Computed values

Task: estimate the PET-OMat-S (machine-learned potential) result for RbTl₂TaSe₄ (space group I4̄2m, no. 121).
Answer: conventional cell volume (16 atoms) 554.7 Å³

Q: What does SevenNet-l3i5 (machine-learned potential) give for TaVO₅ (space group P2₁/m, no. 11)?
A: The cell volume is 187.2 Å³, the number of formula units Z is 2 and the volume per atom is 13.37 Å³.

Q: What does DFT (r2SCAN) give for KPu₂O₇ (space group Cmmm, no. 65)?
A: The cell volume is 330.8 Å³ and the number of atoms in the cell is 20.

Q: What does PW91 give for HgCd3S3Se (space group P3m1)?
A: The conventional cell volume (8 atoms) is 216.0 Å³ and the volume per atom is 27.00 Å³.

Q: What does DFT (PBEsol) give for MnFeNi₂ (space group Pmmm, no. 47)?
A: The unit cell volume (Z = 1) is 43.32 Å³ and the volume per atom is 10.83 Å³.

Task: estimate the DFT (PBEsol) result for Sr₂YFeO₆ (space group Fm3̄m, no. 225).
Answer: cell volume 513.4 Å³ and number of formula units Z 4

Task: estimate the MACE-MPA-0 (machine-learned potential) result for PtCoO₂ delafossite.
Answer: volume of the unit cell (hexagonal axes, Z = 3) 130.4 Å³ and volume per atom 10.87 Å³

Q: What does DFT (r2SCAN) give for Mo₃W (space group Pm3̄n, no. 223)?
A: The volume of the unit cell is 127.6 Å³ and the number of formula units Z is 2.